Calculated properties

PbCd<sub>2</sub>NpO<sub>6</sub> (space group R3, #146) was studied in r2SCAN meta-GGA, where its energy above the hull (EAH) equals 52 meV atom⁻¹, its cohesive energy per atom equals 4.59 eV atom⁻¹, its ρ<sub>calc</sub> equals 8.41 g/cm3 and its SOC-corrected formation energy equals -1.950 eV atom⁻¹.
Na<sub>3</sub>Sr<sub>3</sub>Bi<sub>2</sub>Sb (space group P-62m, #189) was studied in r2SCAN+rVV10, where its energy above the hull (EAH) equals 2 meV atom⁻¹, its cohesive energy per atom equals 2.86 eV atom⁻¹, its ρ<sub>calc</sub> equals 4.94 g/cm3 and its SOC-corrected formation energy equals -0.940 eV atom⁻¹.
Within r2SCAN meta-GGA, 15R-ZnS (space group R3m) is found to have an energy above the hull (EAH) of 0.0 meV atom⁻¹, a cohesive energy per atom of 3.19 eV atom⁻¹ and a ρ<sub>calc</sub> of 4.13 g/cm3. As measured, ZnS (phase not stated) has a density of 4.09 g/cm³ (300 K). As measured, ZnS (zinc blende, F-43m) has a cohesive energy of 609 kJ/mol, or 3.16 eV per atom.
C4H20I8N2O4Sb2 (space group P21/c) was studied in r2SCAN+rVV10, where its energy above the hull (EAH) equals 46 meV atom⁻¹, its cohesive energy per atom equals 3.42 eV atom⁻¹, its ρ<sub>calc</sub> equals 3.64 g/cm3 and its SOC-corrected formation energy equals -0.525 eV atom⁻¹.
C<sub>10</sub>H<sub>18</sub>O<sub>6</sub> (space group P2<sub>1</sub>/c, #14) was studied in r2SCAN+rVV10, where its energy above the hull (EAH) equals 138 meV atom⁻¹, its cohesive energy per atom equals 4.49 eV atom⁻¹ and its ρ<sub>calc</sub> equals 1.57 g/cm3.
Na4RuN3 (space group Cc) was studied in r2SCAN meta-GGA, where its energy above the hull (EAH) equals 0.0 meV atom⁻¹, its cohesive energy per atom equals 3.26 eV atom⁻¹ and its ρ<sub>calc</sub> equals 3.06 g/cm3.
Within r2SCAN+rVV10, PbPdBr<sub>6</sub> (space group C2/c, #15) is found to have an energy above the hull (EAH) of 8 meV atom⁻¹, a cohesive energy per atom of 2.64 eV atom⁻¹, a ρ<sub>calc</sub> of 5.64 g/cm3 and a SOC-corrected formation energy of -0.543 eV atom⁻¹.
Within r2SCAN+rVV10, CaAgSb (space group F-43m, #216) is found to have an energy above the hull (EAH) of 69 meV atom⁻¹, a cohesive energy per atom of 3.46 eV atom⁻¹, a ρ<sub>calc</sub> of 5.81 g/cm3 and a SOC-corrected formation energy of -0.736 eV atom⁻¹.